Calculated properties

ZnCd2Cu4 (No. 148) | a learned potential, Reuss's bound at 300 K, on a structure that the potential relaxed and DFT didn't | Reuss bulk modulus at 300 K by a learned potential: 95.8 GPa
PbSe2 (No. 205) | LDA | lowest optical phonon at the zone centre (negative if imaginary): 16.31 cm⁻¹
Zn2LiKCl6 (No. 15) | r2SCAN+rVV10 | energy above hull: 45 meV/atom | cohesive energy: 3.09 eV/atom | density: 2.50 g/cm³
ZnCu2Y2 (No. 127) | r2SCAN | width of hyperbolic range: 0.00 eV | mean interband ε2 from 800 to 2500 nm: 34